According to HSE06, tavorite-type NaFe(SO<sub>4</sub>)F has a computed minimum direct energy gap of 4.45 eV. According to HSE06, K₃Sr₂USe₆ (C2/m) has a computed minimum direct energy gap of 2.35 eV.